First-principles data

[r2SCAN+rVV10] RaMgS2 (Pmmn): electron density of states mass = 0.50 m_e, effective density of conduction states at 300 K = 8.9e+18 per cm³, distance to the next conduction band = 0.64 eV, hole mass = 0.92 m_e, hole density of states mass = 1.3 m_e, effective density of valence states at 300 K = 3.6e+19 per cm³
[DFT (r2SCAN)] MgGeTeO6 (P312): formation energy = -1.85 eV/atom
[DFT (r2SCAN)] β-tripotassium hexafluoroaluminate: hydrostatic bulk modulus = 43.1 GPa
[DFT (r2SCAN)] Lu2Hf3 (Cmcm): volume = 24.6 Å³/atom
[DFT (r2SCAN)] YMg4In2 (P42/mnm): states at the Fermi level = 0.47 per eV per atom
[DFT (r2SCAN)] Y3TaO7 (Cmcm): energy above hull = 0.0 meV/atom, cohesive energy = 7.37 eV/atom, density = 6.41 g/cm³, formation energy with spin-orbit coupling = -3.712 eV/atom
[r2SCAN+U] Li2NiGaO4 (P2/m): magnetisation = 0.17 T
[DFT (r2SCAN)] TiMo2Al2 (P4/mbm), (110) biaxial strain, ε = -3.6%: lattice constant a = 6.713 Å, lattice constant c = 3.269 Å, density = 6.633 g/cm³, mean distance to the nearest neighbour = 2.487 Å, shortest distance from Al to its first shell of neighbours = 2.370 Å, longest distance from Al to its first shell of neighbours = 2.686 Å